Crystal	Symmetry	System	measured	Method	Remark	Result
ZrNi5Al4	P4/mmm	(110) face, slab thickness = 8.2 Å	-	LDA	-	work function φ 4.35 eV
Ag2SnGeS4	Pmn2_1	-	-	r2SCAN	-	Fröhlich polaron binding energy E_p (hole) 30 meV; binding energy E_b of the Frohlich electron polaron 30 meV
tetragonal AlInAs2(112) [zincblende (110)]/tetragonal CaO2(001) junction	-	-	-	r2SCAN+rVV10	-	interface separation energy 1.57 J m⁻²; minimum atom–atom distance between film and substrate 1.73 angstrom; interfacial dipole 0.65 eV
HfSnO4	I-4m2	at 600 K	-	r2SCAN	-	median group velocity v_g of the heat carriers in the most thermally resistive direction 2.0 km/s; median lifetime of heat-carrying phonons along the direction of lowest thermal conductivity 11 ps
RbTlAu2Te2	C2/m	-	-	PBEsol	-	mean atomic volume 30.7 Å3/atom
KLiS	P63/mmc	-	-	r2SCAN	-	principal component of the electric field gradient at the potassium site -1.77 ×10²¹ V/m²; (V_xx − V_yy)/V_zz at the K site 0.00; magnitude of e²qQ/h at the K site 2.57 MHz; highest nuclear quadrupole resonance frequency of potassium 1.29 MHz; principal component of the electric field gradient at the lithium site 0.38 ×10²¹ V/m²; (V_xx − V_yy)/V_zz at the Li site 0.00
NaGd(SO4)2	P2_1/m	-	-	r2SCAN	-	average Bader charge of Na 0.91 e; average Bader charge of Gd 2.31 e; average Bader charge of S 4.09 e; average Bader charge of O -1.43 e
SrRh2Zn2	I4/mmm	-	-	r2SCAN	-	bulk-to-shear modulus ratio 3.44; longitudinal speed of sound 4.11 km/s; speed of sound (transverse waves) 1.88 km/s; average speed of sound 2.12 km/s; Debye temperature T_D 237 K; amorphous limit of the lattice thermal conductivity 0.62 W m-1 K-1
ordered ZnS0.75Te0.25	R3m	-4.5% uniaxial strain parallel to [0001]	-	Stillinger-Weber (force field)	-	mean atomic volume 21.7 Å3/atom
Li4Hg3Bi	I4/mmm	-	-	r2SCAN	-	ε′(633 nm) -20; ε_2 at 633 nm 24
Ti4InBi	Cmmm	-	-	r2SCAN	-	maximum ρλ over the transport axes 22.3 ×10⁻¹⁶ Ω m²
CaRhSi4	C2/m	-	-	r2SCAN	-	ε′(633 nm) 3.5; ε_2 at 633 nm 24
La3SbS6	Cmc2_1	Sn on the Sb site (SnSb), defect formation energy minimized over growth conditions	-	r2SCAN+rVV10 with HSE06 band edges	-	charge-state +1 formation energy (E_F at the VB maximum) -0.29 eV; charge-state 0 formation energy (E_F at the VB maximum) 0.33 eV
zinc-blende InP	F-43m	geometry: r2SCAN-rVV10	band gap 1.29 eV (zinc-blende)	G0W0@r2SCAN, plus r2SCAN's shift by spin-orbit coupling	-	theoretical smallest direct band-gap energy E_g,dir 1.42 eV
BaCaCdAg	Amm2	-	-	HSE06	doubtful: it includes the strain energy of another functional's geometry	heat of formation -0.25 eV atom⁻¹
InGa3Al2N6	C222	-	-	PBEsol	-	lowest zone-center optical phonon frequency (negative if imaginary) 144.6 cm^-1; average high-frequency dielectric constant 5.801; average lattice thermal conductivity at 300 K 62.85 W m-1 K-1; isotropic average of the lattice thermal conductivity tensor at 300 K in the absence of isotopic disorder 64.92 W m-1 K-1; n_avg (long-wavelength limit, mean over directions) 2.409
Ba2Cu2USe5	C2/m	-	-	r2SCAN+rVV10	-	magnitude of the U spin magnetic moment with spin-orbit coupling 1.90 μB; net μ_spin (SOC) 1.91 μB per formula unit
CuCd2InSe4	Cm	-	-	r2SCAN+rVV10	-	Fermi-level density of states 0.005 per eV per atom
Ba2SrCaSb2O	Immm	free holes	-	HSE06 + SOC	-	maximum PF/τ at 300 K 4.6 ×10¹⁰ W/(m K² s); maximum PF/τ at 600 K 10 ×10¹⁰ W/(m K² s); maximum PF/τ at 900 K 15 ×10¹⁰ W/(m K² s)
NaPdNp2S4	Cmcm	-	-	r2SCAN	-	total DOS at the Fermi energy calculated with SOC 0.35 per eV per atom
4H-SiC	-	interstitial Fe atom (Fe_{i}), defect formation energy minimized over growth conditions	-	r2SCAN with HSE06 band edges	-	charge-state +2 formation energy (E_F at the VB maximum) 2.66 eV; charge-state +1 formation energy (E_F at the VB maximum) 3.98 eV; charge-state 0 formation energy (E_F at the VB maximum) 5.68 eV; charge-state -1 formation energy (E_F at the VB maximum) 8.13 eV; charge-state -2 formation energy (E_F at the VB maximum) 10.88 eV
Mn2CrVSe6	R3	-	-	r2SCAN	-	theoretical insulating-spin bandgap 1.22 eV
Ni2Pt6Sn	C2/m	-	-	r2SCAN	-	theoretical E_g (with SOC) 0.00 eV
VSn	P6/mmm	-	-	r2SCAN	-	incompressibility 86 GPa